DFT results

crystal; symmetry; case; functional; remark; result; experimental value
YPdGa; P-62m; -1.6% biaxial strain in the (0001) plane; r2SCAN-L; doubtful; "electronic density of states near the Fermi level (within about 0.2 eV) 0.688 states/eV per atom; energy difference ΔE with respect to the unstrained lattice 3.749 meV atom⁻¹"; -
BaIn2Te2; R-3m; (01-18) surface; r2SCAN+rVV10; -; γ_surf 0.35 J/m²; -
orthorhombic SnAu2Te3; No. 36; -; r2SCAN+rVV10; -; electronic density of states near the Fermi level (within about 0.4 eV) 0.265 states/eV per atom; -
tetragonal Zr2N; No. 136; -; r2SCAN; metallic, and in good metals electrons carry most of the heat; "carrier thermal conductivity at 300 K according to the Wiedemann–Franz law 27 W/m·K; B/G 2.58; longitudinal wave speed cL 6.44 km/s; transverse elastic wave velocity vt 3.26 km/s; average speed of sound 3.65 km/s; Debye temperature 430 K; theoretical minimum κL 1.1 W/m·K"; -
C8H9BrF3NO; P1; -; r2SCAN+rVV10; -; energy separation ΔE to the next valence band 0.03 eV; -
orthorhombic SnAg2BaS4; No. 23; -; r2SCAN; -; "shear modulus μ 16.3 GPa; Young's modulus (Y) 42.8 GPa; Poisson's coefficient ν 0.31; calculated density 4.90 g/cm3; hydrostatic bulk modulus 35.5 GPa; universal anisotropic index 0.49"; density 5.003 g/cm³ (orthorhombic, single crystal, X-ray density)
MnF4; P21/c; -; r2SCAN+U+rVV10; -; "dE_g/dP -8.1 meV/GPa; calculated band-gap deformation potential dE_g/d ln V 0.20 eV; calculated volume deformation potential of the minimum direct band gap 0.17 eV; volume dependence of the magnetic moment, ∂ln m/∂ln V 0.04; hydrostatic bulk modulus 25.2 GPa"; -
orthorhombic Zn9Pt4Ti11; No. 65; -; r2SCAN; -; D(EF) 0.45 per eV per atom; -
CuBS2; I-42d; at 600 K; r2SCAN; -; "frequency ω at which the normalized cumulative κL reaches 50% 56 1/cm; frequency ω at which the normalized cumulative κL reaches 90% 209 1/cm"; -
monoclinic AlZnSiN3; No. 4; -; HSEsol; without LO-TO splitting; highest Γ-point phonon frequency 927 1/cm; -
trigonal SnInLiF6; No. 163; -; r2SCAN; -; energy separation ΔE to the next valence band 0.41 eV; -
BaZrO3(110) (Pm-3m)/PbS(110) (Fm-3m) stack, fit 2; -; -; r2SCAN+rVV10; -; "W_sep 1.11 J/m²; shortest distance across the interface 2.24 Å; dipole potential step across the interface 0.222 eV"; -
PaP2; P4/nmm; (001) surface; r2SCAN+rVV10; -; γ_surf 1.03 J/m²; -
4H-Ge; -; vanadium at a substitutional site (site 2 of 2), 1 in 32; HSE06; doubtful: the moment doesn't fit the electron count, so bands are partly filled on this k-mesh; "calculated widest gap in the density of states around EF 0.577 eV; calculated energy of the lowest unoccupied state relative to the highest occupied state 0.000 eV; net spin magnetic moment per cell 2 μB; largest local magnetic moment (spin contribution) 2.068 μB"; -
monoclinic EuSr3N2Cl2; No. 8; -; r2SCAN; -; m(Eu) 6.66 μB; -
trigonal BeSrSbH; No. 156; -; r2SCAN; -; "ε∞ (isotropic average) 8.546; long-wavelength refractive index n∞ averaged over polarisation directions 2.923"; -
Co2ZnGe; P4/mmm; Ni substituting for Co, 1 in 16; PBEsol+DMFT; -; "largest local d moment surviving at long times in the paramagnet 0.227 μB; largest unscreened (instantaneous) d-shell local moment 1.353 μB"; -
rhombohedral NiCsP3O9; No. 146; -; r2SCAN+U; -; "distance to the convex hull 0.0 meV atom⁻¹; calculated density 3.16 g/cm3"; -
Cs3Tl2NpCl9; P-3m1; -; r2SCAN+rVV10; -; "distance to the convex hull 82 meV atom⁻¹; crystal binding energy relative to isolated atoms 3.58 eV/atom; calculated density 3.98 g/cm3; formation energy with SOC -1.970 eV/atom"; -
trigonal Ti2ZrSe6; No. 164; -3.6% uniaxial strain along [1-100], other dimensions held; r2SCAN+D3(BJ); -; minimum optical phonon frequency ω_min at the Γ point (imaginary modes negative) 25.28 1/cm; -
Ba3Y2O6; I4/mmm; -; r2SCAN; -; incompressibility 91 GPa; -
orthorhombic Zr6GaN4; No. 63; -; r2SCAN; -; "Fermi-level DOS projected onto Ga 4s orbitals (per eV per Ga atom) 0.006; Fermi-level DOS projected onto Ga 4p orbitals (per eV per Ga atom) 0.16; Fermi-level DOS projected onto Zr 4d orbitals (per eV per Zr atom) 0.65; Fermi-level DOS projected onto N 2p orbitals (per eV per N atom) 0.12"; -
tetragonal HgBr2; No. 139; -; HSE06; -; calculated direct gap Eg^dir 3.74 eV; HgBr2 (Cmc21): band gap 3.5 eV (end member of Hg(BrxI1-x)2)
Rb3Sc3HfS8; R-3m; -; r2SCAN+rVV10; -; calculated direct gap Eg,dir with spin-orbit coupling included 1.81 eV; -